DFT results

DFT-r2SCAN run on hexagonal BLiPt3 [P-62m] finished: real part of the dielectric function at 633 nm = -3.3, imaginary part of the relative permittivity at 633 nm = 18
DFT-r2SCAN run on monoclinic InNi2Sn4Y4 [C2/m] finished: real part of the dielectric function at 633 nm = 4.0, imaginary part of the relative permittivity at 633 nm = 20
r2SCAN+rVV10 run on Sr2Au2Bi [Immm] finished: real part of the dielectric function at 633 nm = 2.4, imaginary part of the relative permittivity at 633 nm = 19
DFT-r2SCAN run on cubic Laves phase Cu2Mg finished: real part of the dielectric function at 633 nm = -16, imaginary part of the relative permittivity at 633 nm = 11
DFT-r2SCAN run on tetragonal B2GaIr5Y2 [P4/mbm] finished: real part of the dielectric function at 633 nm = 10, imaginary part of the relative permittivity at 633 nm = 22
DFT-r2SCAN run on Sr2Ni3Zn2 [C2/m] finished: real part of the dielectric function at 633 nm = -5.6, imaginary part of the relative permittivity at 633 nm = 14
DFT-r2SCAN run on Ca2ScRh5B2 [P4/mbm] finished: real part of the dielectric function at 633 nm = -1.7, imaginary part of the relative permittivity at 633 nm = 17
DFT-r2SCAN run on tetragonal GeNiZr4 [I422] finished: real part of the dielectric function at 633 nm = -5.7, imaginary part of the relative permittivity at 633 nm = 15
DFT-r2SCAN run on Ba2NiAu6Ge [R-3m] finished: real part of the dielectric function at 633 nm = -1.3, imaginary part of the relative permittivity at 633 nm = 14
r2SCAN+rVV10 run on hexagonal AsBa2Pd2Sb [P-6m2] finished: real part of the dielectric function at 633 nm = 2.6, imaginary part of the relative permittivity at 633 nm = 9.4
DFT-r2SCAN run on monoclinic C2NV8 [C2/m] finished: real part of the dielectric function at 633 nm = 4.0, imaginary part of the relative permittivity at 633 nm = 27
DFT-r2SCAN run on YCoSiN [P4/nmm] finished: real part of the dielectric function at 633 nm = 6.3, imaginary part of the relative permittivity at 633 nm = 6.7
DFT-r2SCAN run on tetragonal AuPuRh2 [P4/mmm] finished: real part of the dielectric function at 633 nm = 14, imaginary part of the relative permittivity at 633 nm = 18
r2SCAN+rVV10 run on Y3TeSe2 [P-3m1] finished: real part of the dielectric function at 633 nm = -4.7, imaginary part of the relative permittivity at 633 nm = 3.3
DFT-r2SCAN run on tetragonal AlAu4Mg3Sr2 [P-4m2] finished: real part of the dielectric function at 633 nm = -12, imaginary part of the relative permittivity at 633 nm = 12
DFT-r2SCAN run on CaSc5Pt6 [Cmmm] finished: real part of the dielectric function at 633 nm = -6.3, imaginary part of the relative permittivity at 633 nm = 8.6
DFT-r2SCAN run on monoclinic NiS3Y4 [P2/c] finished: real part of the dielectric function at 633 nm = 1.8, imaginary part of the relative permittivity at 633 nm = 8.3
DFT-r2SCAN run on monoclinic GaZn4 [C2/m] finished: real part of the dielectric function at 633 nm = -19, imaginary part of the relative permittivity at 633 nm = 36
DFT-r2SCAN run on Ag2Nb3AsS6 [Amm2] finished: real part of the dielectric function at 633 nm = 16, imaginary part of the relative permittivity at 633 nm = 7.0
r2SCAN+rVV10 run on tetragonal SeSnY2 [I41/amd] finished: real part of the dielectric function at 633 nm = 5.3, imaginary part of the relative permittivity at 633 nm = 12
DFT-r2SCAN run on tetragonal Ge4La2RhRu3 [P-4m2] finished: real part of the dielectric function at 633 nm = 6.7, imaginary part of the relative permittivity at 633 nm = 17
DFT-r2SCAN run on orthorhombic GaMg2Pt5 [Pbam] finished: real part of the dielectric function at 633 nm = -9.2, imaginary part of the relative permittivity at 633 nm = 35
DFT-r2SCAN run on orthorhombic Au10Pt2Sr [Fmmm] finished: real part of the dielectric function at 633 nm = -5.6, imaginary part of the relative permittivity at 633 nm = 17
DFT-r2SCAN run on monoclinic BaNiSn [P21/c] finished: real part of the dielectric function at 633 nm = 0.75, imaginary part of the relative permittivity at 633 nm = 13
DFT-r2SCAN run on tetragonal ordered Mg0.5Zn0.5Ag [P4/mmm] finished: real part of the dielectric function at 633 nm = -15, imaginary part of the relative permittivity at 633 nm = 15
DFT-r2SCAN run on tetragonal Ge2LaMg2 [P4/mmm] finished: real part of the dielectric function at 633 nm = 3.0, imaginary part of the relative permittivity at 633 nm = 25
DFT-r2SCAN run on orthorhombic Al2Ga3Hf [Cmmm] finished: real part of the dielectric function at 633 nm = -9.0, imaginary part of the relative permittivity at 633 nm = 29
DFT-r2SCAN run on monoclinic BGe2Pt8 [C2/m] finished: real part of the dielectric function at 633 nm = -3.2, imaginary part of the relative permittivity at 633 nm = 21
DFT-r2SCAN run on tetragonal Cu4Ga3PdSr2 [P-4m2] finished: real part of the dielectric function at 633 nm = -9.0, imaginary part of the relative permittivity at 633 nm = 12
DFT-r2SCAN run on La3Rh4Sn4 [I-43m] finished: real part of the dielectric function at 633 nm = 5.1, imaginary part of the relative permittivity at 633 nm = 21
DFT-r2SCAN run on ScRhP [Pnma] finished: real part of the dielectric function at 633 nm = 6.3, imaginary part of the relative permittivity at 633 nm = 18
DFT-r2SCAN run on ZnTi3N2 [P63/mmc] finished: real part of the dielectric function at 633 nm = -0.22, imaginary part of the relative permittivity at 633 nm = 19